Formula, Symmetry, Case, Method, Calculated band gap [eV]
SnSi3O8, C2, ε_biax = +1.5% in the (001) plane, r2SCAN, 4.3
SrAg5In7, Imm2, -, r2SCAN, 0.0